At the MACE-MPA-0 (machine-learned potential) level, Mg4Sn4TeSSe6 [Cm] shows a unit cell volume of 924.9 Å³ and a number of formula units Z of 2.
According to r2SCAN+rVV10, Cr2Ga2Se5S [Cm] has a unit cell volume (20 atoms) of 436.5 Å³.
At the PET-OMat-S (machine-learned potential) level, SnW3O8 [R-3] shows a unit cell volume (hexagonal axes) of 442.4 Å³ and a number of atoms in the cell of 36.
At the GAM level, Sr2IrPt3Al4 [P-4m2] shows a unit cell volume of 198.0 Å³ and a number of formula units Z of 1.
At the r2SCAN+D4 level, SbOCl [P21/m] shows a unit cell volume of 134.3 Å³ and a number of atoms in the cell of 6.
At the DFT-PBE level, tetragonal Pt6GaAs [P4/mmm, No. 123] shows a unit cell volume (Z = 1) of 125.4 Å³.
According to r2SCAN+rVV10, monoclinic Ce2Co2Si3Ge3 [C2, No. 5] has a unit cell volume (20 atoms) of 333.8 Å³ and a volume per atom of 16.69 Å³.
At the DFT-PBEsol level, HfPd4Zn5 [P4/mmm] shows a unit cell volume of 144.1 Å³ and a number of formula units Z of 1.
At the r2SCAN+rVV10 level, Ti4S5Se3 [Pm] shows a unit cell volume of 245.0 Å³, a number of formula units Z of 1 and a volume per atom of 20.41 Å³.
According to r2SCAN+D4, hexagonal KLaO2 [P63/mmc, No. 194] has a unit cell volume of 148.1 Å³, a number of formula units Z of 2 and a volume per atom of 18.52 Å³.
According to DFT-HSE06, cubic Ba2ScRuO6 [Fm-3m, No. 225] (remark: not the ground state) has a unit cell volume of 535.0 Å³ and a number of atoms in the cell of 40.
At the DFT-PBEsol level, trigonal Pt3Co5Pd2 [P3m1, No. 156] shows a unit cell volume of 129.3 Å³ and a number of formula units Z of 1.
At the DFT-PBE level, orthorhombic In5AlAs6 [Immm, No. 71] shows a unit cell volume (24 atoms) of 589.0 Å³.
According to HISS+SOC, hexagonal perovskite BaNiO3 has a unit cell volume (Z = 2) of 129.9 Å³.
According to MACE-MPA-0 (machine-learned potential), LaGe2 [R-3m] has a unit cell volume (hexagonal axes, 9 atoms) of 230.7 Å³.
According to DFT-r2SCAN, hexagonal TiCrC2 [P63/mmc, No. 194] has a unit cell volume of 72.88 Å³ and a number of formula units Z of 2.